## Tl2PdAs4Se6S2 (C2/m)
r2SCAN+rVV10 results
total spin moment: 0.00 μB/formula unit

## CuGe3 (P-3m1)
r²SCAN results
total spin moment: 0.00 μB/formula unit

## ZrAl8C7 (R-3m)
r²SCAN results
total spin moment: 0.00 μB/formula unit

## Ta8Al (R-3)
r2SCAN+D4 results
total spin moment: 0.00 μB/formula unit

## Li2CrOCl5 (Cm)
rev-vdW-DF2+U results
remark: another spin order may be lower
total spin moment: 1.00 μB/formula unit

## LiSr(CO3)F (P-6)
r2SCAN+rVV10 results
total spin moment: 0.00 μB/formula unit

## Ta5Mn4Co (P4/mmm)
r²SCAN results
total spin moment: 0.00 μB/formula unit

## Fe7Co (Im-3m)
r2SCAN+rVV10 results
total spin moment: 20.19 μB/formula unit